formula  space group  functional  conventional cell volume (hexagonal axes, 12 atoms) [Å³]
AuCa₂N  R3̄m, rhombohedral  r2SCAN  243.3